DFT results

CoGaRhO4 [P4_122] by r2SCAN+U -> distance to the convex hull 0.0 meV atom⁻¹, mass density 6.53 g/cm³
BaTcO4Cl [C2/m] by r²SCAN -> distance to the convex hull 47 meV atom⁻¹, crystal binding energy relative to isolated atoms 5.13 eV per atom, mass density 3.41 g/cm³
Ag3Ni(PO4)2 [C2/m] by r2SCAN+U -> density of states at the Fermi level 0.26 per eV per atom
V5Te4 [C2/m] by r²SCAN -> 44 component of the elastic stiffness tensor in Voigt notation 37.2 GPa, 55 component of the elastic stiffness tensor in Voigt notation 23.6 GPa, 66 component of the elastic stiffness tensor in Voigt notation 40.4 GPa, 15 component of the elastic stiffness tensor in Voigt notation -0.2 GPa, 25 component of the elastic stiffness tensor in Voigt notation 3.4 GPa, 35 component of the elastic stiffness tensor in Voigt notation 13.0 GPa
Ba4GaO [P2_1/m] by r²SCAN -> distance to the convex hull 38 meV atom⁻¹, crystal binding energy relative to isolated atoms 3.36 eV per atom, mass density 4.32 g/cm³
rhombohedral Ni3Se2 [R32] by r²SCAN -> ε″ (interband, 3 eV) 6.3, ε″ (interband, 5 eV) 6.4
NaGaTe2 [I-42d] by r2SCAN+rVV10 -> mean atomic volume 32.9 A^3/atom
Cu2CdSiSe3S [Cm] by r²SCAN (remark: signs depend on the cell's orientation) -> Pockels coefficient r53 0.16 pm/V, Pockels coefficient r11 0.15 pm/V, Pockels coefficient r62 0.02 pm/V, Pockels coefficient r21 0.00 pm/V
LiTa4O8 [Cm] by r²SCAN -> Drude plasma frequency 1.07 eV, √⟨v_F²⟩ 2.03 ×10⁵ m/s, product of electrical resistivity ρ and carrier mean free path λ 91.8 ×10⁻¹⁶ Ω m², smallest intraband plasma frequency 0.73 eV, maximum Drude plasma frequency 1.23 eV, ρλ along the most favorable axis 63.4 ×10⁻¹⁶ Ω m²
Li3ScBi2 [P-3m1] by r²SCAN -> E_surf for the lowest-energy termination of the most easily formed face 0.45 J/m^2
RaSr2CoO5 [I4/mcm] by r2SCAN+U -> conduction-band effective mass 8.50 m0
Ru3Al2Si3 [P-1] by HSE06+SOC -> σ/τ (no doping, third principal direction, T = 300 K) 6.6e-06 ×10¹⁸ per Ω m s, σ/τ (no doping, third principal direction, T = 600 K) 0.012 ×10¹⁸ per Ω m s, σ/τ (no doping, third principal direction, T = 900 K) 0.19 ×10¹⁸ per Ω m s
CaInAuAl [Cmc2_1] by GGA-PBEsol -> minimum optical phonon frequency ω_min at the Γ point (imaginary modes negative) 69.16 cm⁻¹, λ 0.262, electronic mean free path ℓ at room temperature 14.05 nm
NdIr3 [R-3m] by r²SCAN -> shear modulus 60.2 GPa, Young's modulus of elasticity 165 GPa, Poisson ratio 0.37, mass density 16.5 g/cm³, hydrostatic bulk modulus 211 GPa, universal elastic anisotropy index 2.5
Ag2CdSiTe2Se2 [C2], substitutional fluorine impurity at the selenium site (F_Se), in the growth regime where the defect forms most readily by r2SCAN+rVV10 with HSE06 band edges (remark: further charges may be stable) -> formation energy at the VBM for charge state +1 0.67 eV, formation energy at the VBM for charge state -1 3.13 eV
calcium hafnium oxide (CaHfO3) [P4mm] by r²SCAN -> minimum Hf–O interatomic distance 1.97 Å, minimum Ca–O interatomic distance 2.43 Å
Na3UO4 [I4/mmm] by HSE -> net magnetization 0.12 μB/atom
Nb2Te3 [P2_1/m] by r²SCAN -> reflection dip wavelength λ_dip 520 nm, minimum reflectance of the dip 40 %
Sr2Ti7O16 [R-3] by r²SCAN -> K_0 207 GPa
AuIn5S8 [F-43m], electrons by r2SCAN+SOC (remark: The undoped crystal's own electrons and holes change the coefficient by 10 μV/K or more up to 10¹⁸ per cm³ at 300 K, up to 10¹⁹ at 600 K and up to 10¹⁹ at 900 K, and the second set's often at heavier doping and lower temperature too. Those values hang on the gap, and on giving electrons and holes the same relaxation time. r2SCAN usually makes a gap too narrow. HSE06 gives these bands a gap of 0.56 eV) -> maximum power factor divided by relaxation time at room temperature with a Seebeck coefficient magnitude of at least 100 μV/K 1.1 ×10¹⁰ W/(m K² s)
BaPt4As6 [C2/c] by r2SCAN+SOC (remark: The undoped crystal's own electrons and holes change the coefficient by 10 μV/K or more up to 10¹⁸ per cm³ at 600 K and up to 10¹⁹ at 900 K, and the second set's often at heavier doping and lower temperature too. Those values, of which some even have their sign reversed, hang on the gap, and on giving electrons and holes the same relaxation time. r2SCAN usually makes a gap too narrow. HSE06 gives these bands a gap of 0.64 eV) -> intrinsic carrier conc. (T = 300 K) 2.6e+15 cm⁻³, intrinsic carrier conc. (T = 600 K) 6.5e+17 cm⁻³, intrinsic carrier conc. (T = 900 K) 6.2e+18 cm⁻³
Zr3Ga5 [Cmcm] by r²SCAN -> average QTAIM atomic volume of Zr 15.6 Å^3, average QTAIM atomic volume of Ga 19.0 Å^3
Ag3SiF8 [C222] by HSE -> calculated electronic band gap 0.00 eV
BaSr4Fe5O15 [P4/mmm] by r2SCAN+U -> centroid of the Ba-projected phonon DOS 130 cm⁻¹, centroid of the Sr-projected phonon DOS 133 cm⁻¹, centroid of the Fe-projected phonon DOS 273 cm⁻¹, centroid of the O-projected phonon DOS 325 cm⁻¹
zinc-blende aluminium nitride, substitutional ruthenium impurity at the aluminum site (Ru_Al), x_Ru = 12.5% by PBEsol+DMFT -> highest long-lived on-site d-electron moment in the paramagnetic (PM) phase 0.544 μ_B, highest instantaneous on-site magnetic moment of the d electrons 1.456 μ_B
La2Pt4AgZn3 [P-4m2] by r²SCAN -> D(E_F) with spin-orbit interaction 0.44 per eV per atom
CaPt5P2 [Immm] by r²SCAN -> ε″ (interband, 0.5 eV) 61, ε″ (interband, 0.75 eV) 37, ε″ (interband, 1 eV) 29, ε″ (interband, 1.25 eV) 23, ε″ (interband, 1.5 eV) 16, ε″ (interband, 2 eV) 16
orthorhombic SiS2 [Ibam] by Boltzmann equation in r2SCAN+rVV10 -> relative coherence contribution to the lattice thermal conductivity at room temperature (BTE, r2SCAN) 1.00 %, ratio of largest to smallest principal lattice thermal conductivity at room temperature from the phonon Boltzmann equation at the r²SCAN level 33.02, lattice thermal conductivity along the least conductive direction at room temperature (BTE, r2SCAN) 1.07 W m⁻¹ K⁻¹, mean fractional phonon linewidth at room temperature from r²SCAN Boltzmann transport calculations 1.80 %, average κ_lat (r2SCAN+vdW, 300 K) 12.5 W m⁻¹ K⁻¹
Na2FeCl4 [Pbam] by r2SCAN+U -> electron effective mass along c 26 m0
Pt9ZnGa2 [P4/mmm] by r²SCAN -> abs. cross section per particle volume (small sphere in water, 400–700 nm) 10 μm²/μm³, abs. cross section per particle volume (small sphere in water, 700–1350 nm) 4.5 μm²/μm³
LaCoNiB2 [I-4m2] by GGA-PBEsol -> minimum optical phonon frequency ω_min at the Γ point (imaginary modes negative) 124.8 cm⁻¹, phonon-induced electrical resistivity parallel to the basal plane at room temperature 20.28 μΩ-cm, ρ_c (phonon-limited, 300 K) 11.14 μΩ-cm, λ 0.249, electronic mean free path ℓ at room temperature 9.145 nm
La3InGa3 [C2/m] by r²SCAN -> formation energy per atom -0.69 eV per atom